Computed values

Task: estimate the DFT (r2SCAN) result for the complex formed by Hf-site Ti and a Hf vacancy defect (Ti_Hf–Vac_Hf) in ferroelectric orthorhombic hafnium oxide (remark: Ti_Hf–v_Hf(-6) may not be converged; Ti_Hf–v_Hf can rearrange into a lower defect; v_Hf(-4) may not be converged; v_Hf can rearrange into a lower defect).
Answer: pairing energy (energy released on pairing) for (Ti_Hf-Vac_Hf)[−6] formed from Ti_Hf[−2] + Vac_Hf[−4] -0.94 eV

Task: estimate the hybrid DFT (HSE06) result for C on Al's site next to Y on Al's site in α-Al2O3 in R-3c (remark: C_Al–Y_Al(-5) can rearrange into a lower defect; C_Al–Y_Al(-5) has rearranged away from the named sites; the host may rearrange around C_Al–Y_Al(-5); C_Al–Y_Al(-5) may not be converged; the host may rearrange around C_Al(-3)).
Answer: pairing energy (energy released on pairing) for (C_Al-Y_Al)[−5] formed from C_Al[−3] + Y_Al[0] + 2 e⁻ 3.92 eV

Task: estimate the PBE0 result for the complex formed by Ga-site Be and Ga-site Fe (Be_Ga–Fe_Ga) in β-gallium oxide.
Answer: pairing energy (energy released on pairing) for (Be_Ga-Fe_Ga)[+1] formed from Be_Ga[0] + Fe_Ga[+1] 0.36 eV, pairing energy (energy released on pairing) for (Be_Ga-Fe_Ga)[0] formed from Be_Ga[0] + Fe_Ga[0] 0.16 eV, pairing energy (energy released on pairing) for (Be_Ga-Fe_Ga)[−1] formed from Be_Ga[−1] + Fe_Ga[0] 0.06 eV and pairing energy (energy released on pairing) for (Be_Ga-Fe_Ga)[−2] formed from Be_Ga[−1] + Fe_Ga[−1] -0.30 eV

Q: What does hybrid DFT (HSE06) give for the complex formed by S at a substitutional site and an interstitial Ni atom (S_Si–Ni_i) in diamond cubic silicon?
A: The pairing energy (energy released on pairing) for EF at the VBM is 0.14 eV, the pairing energy (energy released on pairing) for EF at midgap is 0.23 eV and the pairing energy (energy released on pairing) for neutral pair from neutral constituents is 0.56 eV.

Task: estimate the hybrid DFT (HSE06) result for Hf on Si's site next to N on O's site in alpha-quartz SiO2 in P3221.
Answer: pairing energy (energy released on pairing) for EF at midgap -0.21 eV, pairing energy (energy released on pairing) for EF at the CBM -0.21 eV and pairing energy (energy released on pairing) for neutral pair from neutral constituents -0.24 eV

Q: What does DFT (r2SCAN) give for the complex formed by O-site C and In-site Mg (C_O–Mg_In) in bixbyite indium oxide in Ia-3 (remark: C_O–Mg_In(+5) may not be converged; C_O(+6) may not be converged)?
A: The pairing energy (energy released on pairing) for (C_O-Mg_In)[+5] formed from C_O[+6] + Mg_In[−1] is 3.52 eV.

Q: What does PBE0 give for the complex formed by Zr-site Si and Zr-site Y (Si_Zr–Y_Zr) in monoclinic zirconia (remark: the host may rearrange around Si_Zr–Y_Zr(+1))?
A: The pairing energy (energy released on pairing) for (Si_Zr-Y_Zr)[+1] formed from Si_Zr[+1] + Y_Zr[0] is 0.59 eV.

Task: estimate the hybrid DFT (HSE06) result for B on C's site next to interstitial F in 4H-SiC in P63mc.
Answer: pairing energy (energy released on pairing) for (B_C-F_i)[+2] formed from B_C[+1] + F_i[+1] 2.18 eV, pairing energy (energy released on pairing) for (B_C-F_i)[+1] formed from B_C[0] + F_i[+1] 1.91 eV, pairing energy (energy released on pairing) for (B_C-F_i)[0] formed from B_C[−1] + F_i[+1] 1.99 eV and pairing energy (energy released on pairing) for (B_C-F_i)[−2] formed from B_C[−1] + F_i[−1] -0.51 eV